r2SCAN+U+rVV10 predicts that CoRbBr4 (I41/amd, tetragonal) has an E_above_hull of 164 meV atom⁻¹ and a density of 3.36 g/cm3.
r2SCAN+rVV10 with HSE06 band edges predicts that In on Ag's site in AgInGeTe4 (I-4) has a number of unpaired electrons per defect of charge +2 of 0.00 and a number of unpaired electrons per defect of charge +1 of 1.
r2SCAN+rVV10 gives C18H14N2 (P21, monoclinic) a shortest H–N distance of 1.01 Å, a shortest C–H distance of 1.08 Å, a shortest C–N distance of 1.33 Å and a first-neighbor distance r(C–C) of 1.38 Å.
r²SCAN predicts that ZrAl (P4/mmm) has an unsigned quadrupole coupling constant (QCC) of Al of 9.51 MHz and an Al NQR frequency ν_NQR (highest line) of 2.85 MHz.
r²SCAN gives ZnNi4B (Immm, orthorhombic) a Ni 3d PDOS at E_F (states/eV/Ni atom) of 0.54, a Zn 3d PDOS at E_F (states/eV/Zn atom) of 0.015 and a B 2p PDOS at E_F (states/eV/B atom) of 0.23.
r²SCAN predicts that Al3CuNb12 (Pmmm, orthorhombic) has a first-neighbor distance r(Nb–Nb) of 2.49 Å, a shortest Nb–Al distance of 2.86 Å and a shortest Nb–Cu distance of 2.86 Å.
HSE predicts that FeNaS2 (I-42d, tetragonal) has an enthalpy of formation of -0.90 eV/atom.
r²SCAN predicts that a neutral vacant S site in ordered Mg0.2Zn0.8S (P3m1, trigonal) (S-rich regime) has a defect formation enthalpy ΔH_f of 4.04 eV.
r2SCAN+U gives CoTlLiF6 (P42nm, tetragonal) a thallium 6s occupation number per atom of 0.6, a VBM-referenced center of mass of the occupied Tl 6s partial DOS of -6.61 eV, a thallium 6p occupation number per atom of 0.5, a VBM-referenced center of mass of the occupied Tl 6p partial DOS of -4.57 eV, a cobalt 3d occupation number per atom of 7.1 and a VBM-referenced center of mass of the occupied Co 3d partial DOS of -2.05 eV.
r²SCAN gives Sc3Ge7(1 1 0) (Cmmm, orthorhombic) (Ge-terminated, with Sc, Ge and Ge beneath) a work function φ of 4.31 eV.
r²SCAN predicts that Ga4Cu3PtCa2 (P-4m2, tetragonal) has a ħω_p of 5.56 eV, a √⟨v_F²⟩ of 7.13 ×10⁵ m/s, a ρλ of 12.0 ×10⁻¹⁶ Ω m², a smallest intraband plasma frequency of 3.36 eV, a highest plasma frequency ω_p in any direction of 6.38 eV and a ρ_0λ along the best axis of 9.16 ×10⁻¹⁶ Ω m².
r²SCAN predicts that Hf3C2 (R-3m) has an enthalpy of formation of -0.90 eV/atom.